{"formula": "orthorhombic Ba6SrCa5", "sg": "No. 65", "xc": "r2SCAN", "√⟨v_F²⟩ [×10⁵ m/s]": 3.27, "largest principal plasma frequency [eV]": 1.90}